DFT results

HSE gives Al6P2As3Sb (space group P3m1, No. 156) an effective mass of electrons of 0.38 m_e.

r²SCAN predicts that KNaSe (space group P4/nmm, No. 129) has an effective mass of electrons of 0.27 m_e.

r²SCAN predicts that KLu(SO4)2 (space group R-3, No. 148) has an effective mass of electrons of 0.51 m_e.

r2SCAN+rVV10 predicts that C10H15Br2Cl3O (space group P21) has an effective mass of electrons of 5.10 m_e.

r²SCAN predicts that Ba2ZnNpO6 (space group Fm-3m, No. 225) has an effective mass of electrons of 42.00 m_e.

DFT-LDA predicts that C2Cl3N (space group P21/c) (at 1.5 GPa) has an effective mass of electrons of 1.25 m_e.

r²SCAN gives CsBr2F11 (space group I4/mcm, No. 140) an effective mass of electrons of 5.80 m_e.

r²SCAN predicts that KTbO2 (space group R-3m, No. 166) has an effective mass of electrons of 0.67 m_e.

r2SCAN+U gives Rb3Ba2UO6 (space group C2/m, No. 12) an effective mass of electrons of 2.80 m_e.

GGA-PBEsol gives ordered AlP0.25As0.5Sb0.25 (space group I-4, No. 82) (remark: doubtful) an effective mass of electrons of 0.28 m_e.

r²SCAN predicts that LiScTiO4 (space group Imma) has an effective mass of electrons of 1.20 m_e.

r2SCAN+rVV10 predicts that BaTcO4Br (space group C2/m) has an effective mass of electrons of 9.60 m_e.